Simulation summary

r²SCAN predicts that BaZn2Ga2 [P4/nmm] has an ε″ (interband, 3 eV) of 15 and an ε″ (interband, 5 eV) of 5.5.
r²SCAN gives CoPd2Al3 [P4/mmm] an ε″ (interband, 3 eV) of 9.6 and an ε″ (interband, 5 eV) of 6.6.